Simulation summary

According to r²SCAN, NbBeH7 [I4/mmm] has a net moment of 0.00 μB per formula unit.
According to r²SCAN, Rb2KAcF8 [I-4m2] has a total magnetic moment of 2.00 μB per formula unit.
According to PBE+U, SrFeNiO4 [Cm] has a magnetic moment of 0.00 μB/formula unit.
According to r²SCAN, L21 Co2FeGe has a total magnetic moment of 6.0 μB per formula unit.
According to r²SCAN, Cr7Ga3 [C2/m] (remark: doubtful; another spin order may be lower) has a net magnetic moment of 2.78 μB/formula unit.
According to r²SCAN, FeCoRu2As8 [P2/m] has a net moment per formula unit of 0.00 μB.
At the HSE06 level, Co3Ge [Pm-3m] shows a magnetic moment per formula unit of 5.09 μB.
According to PBE+U, Gd3MnPb3Bi2 [P6_3/mcm] (remark: another spin order may be lower) has a net moment per formula unit of 18.25 μB.
According to HSE06, GaAl3N4 [Pm] has a net magnetic moment of 0.00 μB per formula unit.
At the r²SCAN+U level, Mo6O11 [P-1] shows a total spin moment per formula unit of 0.00 μB.
At the r²SCAN level, Na2ZnSe2 [Ibam] shows a net magnetic moment per formula unit of 0.00 μB.
According to r²SCAN+U, alpha-gallium fluoride has a total magnetic moment of 0.00 μB/formula unit.
According to r²SCAN+rVV10, Rb2Pt [Fm-3m] has a magnetic moment per formula unit of 0.00 μB.
According to r²SCAN, TiMnIrGa [I-4m2] has a magnetic moment of 0.00 μB/formula unit.
According to r²SCAN+rVV10, SrAu2(SO4)4 [C2/c] has a magnetic moment of 0.00 μB per formula unit.
According to r²SCAN, BaPd3Tl2 [P6mm] has a total magnetic moment per formula unit of 0.00 μB.